Computed values

LaYTeO6 (P-31c) / DFT (r2SCAN) / cell volume (18 atoms) 268.7 Å³
V2FeB2 (Pmc21) / DFT (PBE) / cell volume (10 atoms) 94.20 Å³ / volume per atom 9.420 Å³
CrP2 (P6/mmm) / DFT (PBEsol) (remark: not the ground state) / cell volume 37.60 Å³ / number of atoms in the cell 3 / volume per atom 12.53 Å³
Nd3Ni13B2 (P6/mmm) / rVV10 / cell volume (18 atoms) 244.4 Å³
Hf6CoPt2 (Amm2) / DFT (r2SCAN) / cell volume (Z = 2) 343.4 Å³ / volume per atom 19.08 Å³
K3TeF7 (Cm) / DFT (r2SCAN) / cell volume 411.2 Å³ / number of atoms in the cell 22
Sn4Ge7Si (P3m1) / PET-OMat-S (machine-learned potential) / cell volume (Z = 1) 331.6 Å³
Cs2AgCl7 (I4/mmm) / DFT (r2SCAN) / cell volume (20 atoms) 624.3 Å³
delafossite AgInO2 (R-3m) / PET-MAD-S 1.6 (machine-learned potential) / cell volume (hexagonal axes) 176.8 Å³ / number of atoms in the cell 12
Mg4P2O (I4/mmm) / MACE-MPA-0 (machine-learned potential) / cell volume (14 atoms) 217.9 Å³
S (P3121) / PBE+D3 / cell volume 78.83 Å³ / number of atoms in the cell 3
theta-TaN (P-6m2) / PET-OMAD-S (machine-learned potential) / cell volume 21.27 Å³ / number of formula units Z 1 / volume per atom 10.63 Å³
Ga5N2P2As (R3m) / DFT (LDA) / cell volume (hexagonal axes, Z = 3) 497.6 Å³ / volume per atom 16.59 Å³
Si2GeO6 (C222) / SevenNet-l3i5 (machine-learned potential) / cell volume (Z = 2) 267.8 Å³
ZrAl2N (Cmmm) / PET-OMAD-S (machine-learned potential) / cell volume (8 atoms) 110.5 Å³
ScCu3In2O6 (C2/m) / MACE-MPA-0 (machine-learned potential) / cell volume (Z = 2) 335.4 Å³
Be31GeTe32 (P-43m) / DFT (r2SCAN) / cell volume 1479 Å³ / number of atoms in the cell 64
NaBaBSe3 (C2/m) / r²SCAN+rVV10 / cell volume (24 atoms) 620.6 Å³
LaAlPb (I41md) / DFT (r2SCAN) / cell volume (12 atoms) 337.9 Å³ / volume per atom 28.16 Å³
bcc Be / DFT (PBEsol) / cell volume (2 atoms) 15.53 Å³
CoNi (Pm-3m) / EAM (force field) / cell volume (2 atoms) 22.12 Å³
LaSbO3 (P21/c) / DFT (r2SCAN) / cell volume (20 atoms) 342.0 Å³
VSi2 (I4/mmm) / DFT (PBEsol) / cell volume 74.99 Å³ / number of atoms in the cell 6 / volume per atom 12.50 Å³
Cs2Pb2I5Br (Amm2) / BEEF-vdW / cell volume 1012 Å³ / number of atoms in the cell 20